Simulation summary

crystal	symmetry	theory	remark	result
K1 N11 Si2 Sr2 V4	P4bm, tetragonal	r²SCAN	-	unit cell volume (40 atoms) 555.2 Å³
niobium tungsten molybdenum oxide (Nb2WMoO8)	Pmmm, orthorhombic	GGA-PBE	-	volume of the conventional unit cell 139.8 Å³; number of atoms in the cell 12
mercury cadmium zinc telluride (Hg2CdZnTe4)	I-4, tetragonal	r²SCAN	-	unit cell volume 536.5 Å³; number of formula units Z 2; volume per atom 33.53 Å³
orthorhombic dicalcium stannide	-	GGA-PBE	-	unit-cell volume (12 atoms) 385.0 Å³
mercury cadmium tantalum selenide (Hg3Cd8TaSe12)	P1, triclinic	r²SCAN+rVV10	-	unit cell volume 691.0 Å³; number of atoms in the cell 24
RbLiZnSe2	I-4m2	vdW-DF-C09	-	cell volume V (Z = 2) 235.1 Å³; volume per atom 23.51 Å³
cesium rubidium palladium hydride (CsRb3Pd2H8)	P-4, tetragonal	r²SCAN	-	conventional cell volume (14 atoms) 307.4 Å³
H2 K2 Se1	C2/c, monoclinic	r²SCAN+SOC	-	volume of the unit cell 456.3 Å³; number of atoms in the cell 20
I1 Lu1 S4 Ti2	P4/mmm, tetragonal	SevenNet-l3i5 (machine-learned potential)	-	conventional cell volume (Z = 1) 208.8 Å³
zinc-blende niobium mononitride	-	PBE+rVV10L	-	unit-cell volume (8 atoms) 109.3 Å³
Al1 As2 Ga2 P1	P3m1, trigonal	GFN1-xTB (tight binding)	-	unit-cell volume (6 atoms) 136.4 Å³
intermetallic Co8Rh	I4/mmm, tetragonal	r²SCAN	-	cell volume V (18 atoms) 203.0 Å³
niobium chromium silicide (Nb2CrSi6)	C222, orthorhombic	PET-OMat-S (machine-learned potential)	-	cell volume 250.1 Å³; number of atoms in the cell 18
NiGe (nickel germanide)	Pm-3m, cubic	LAK	-	volume of the conventional unit cell 26.38 Å³; number of atoms in the cell 2
O4 Si1 Sn1	C222_1, orthorhombic	SevenNet-0 (machine-learned potential)	-	unit cell volume 427.1 Å³; number of formula units Z 4
NiRh2Zn3	P4/mmm	r²SCAN	-	unit cell volume (6 atoms) 76.42 Å³
Cd1 Cu3 S3 Se1	Pmm2, orthorhombic	PET-OMAD-S (machine-learned potential)	-	unit-cell volume 154.3 Å³; number of formula units Z 1
Mg16Sn15GeP32	I-4	r²SCANh	-	volume of the unit cell 3158 Å³; number of atoms in the cell 128; volume per atom 24.67 Å³
barium lanthanum iron arsenide (BaLaFe4As4)	P4/mmm, tetragonal	r²SCAN	-	unit cell volume 201.1 Å³; number of formula units Z 1
ScHfAg	Pnma	r²SCAN+SOC	-	cell volume V 249.6 Å³; number of atoms in the cell 12; volume per atom 20.80 Å³
aluminum scandium oxide (Al3ScO6)	R-3, rhombohedral	r²SCAN	-	unit cell volume (hexagonal axes) 579.5 Å³; number of formula units Z 6; volume per atom 9.659 Å³
Al2 As3 Ga2 P1	Cm, monoclinic	r²SCAN+D3(BJ)	-	volume of the unit cell 350.4 Å³; number of formula units Z 2; volume per atom 21.90 Å³
yttrium titanium tin germanide (Y4Ti4Sn3Ge)	I4mm, tetragonal	GGA-PBEsol	-	unit cell volume 541.4 Å³; number of formula units Z 2
yttrium scandium aluminum nitride (YScAlN3)	P3m1, trigonal	PW91	-	cell volume 68.94 Å³; number of atoms in the cell 6
Ga2CS	P-4m2	GGA-PBEsol	doubtful: two programs disagree under PBEsol	cell volume V (Z = 1) 62.53 Å³; volume per atom 15.63 Å³
magnesium lanthanum copper phosphide (MgLaCuP2)	P3m1, trigonal	PET-MAD-S 1.6+D3(BJ) (machine-learned potential)	-	unit cell volume 101.3 Å³; number of formula units Z 1; volume per atom 20.25 Å³
intermetallic DyNiGa4	Cmcm, orthorhombic	GGA-PBE	-	unit-cell volume (Z = 4) 413.5 Å³
sodium copper vanadium sulfide (NaCu2VS4)	P-42m, tetragonal	r²SCAN	-	volume of the unit cell (Z = 1) 196.8 Å³; volume per atom 24.60 Å³
Mg2GeO4 (magnesium orthogermanate)	Fd-3m, cubic	HISS	-	unit cell volume 553.3 Å³; number of atoms in the cell 56
potassium calcium dysprosium chloride (KCaDyCl6)	P-31c, trigonal	r²SCAN+rVV10	-	unit cell volume 547.0 Å³; number of formula units Z 2
Cu6IrO8Br	Fm-3m	r²SCAN	-	volume of the unit cell (Z = 4) 745.0 Å³
Ni3In2S2	R-3m	PET-OMat-S (machine-learned potential)	-	volume of the conventional unit cell (hexagonal axes) 344.6 Å³; number of formula units Z 3